Simulation summary

Mg on Cu's site next to Na on Cu's site in Cu2O [Pn-3m] was studied in HSE (remark: the host may rearrange around Mg_Cu–Na_Cu(0); the host may rearrange around Mg_Cu–Na_Cu(-1)), where its metastable transition level above valence band (0/-1) equals 1.36 eV and its metastable transition level below conduction band (0/-1) equals 0.67 eV. A Sr_Zr-Sr_Zr pair in baddeleyite (O2Zr) was studied in HSE (remark: the host may rearrange around Sr_Zr–Sr_Zr(0)), where its metastable transition level above valence band (0/-1) equals 1.79 eV and its metastable transition level below conduction band (0/-1) equals 3.41 eV. A Be_Ga-Cd_Ga pair in wurtzite GaN was studied in r²SCAN (remark: the host may rearrange around Be_Ga–Cd_Ga(+1)), where its metastable transition level above valence band (+1/0) equals -0.58 eV. A Ga_Ge-N_O pair in rutile GeO2 was studied in HSE (remark: Ga_Ge–N_O(+3) has rearranged away from the named sites), where its metastable transition level above valence band (+3/+2) equals 1.57 eV and its metastable transition level below conduction band (+3/+2) equals 2.17 eV.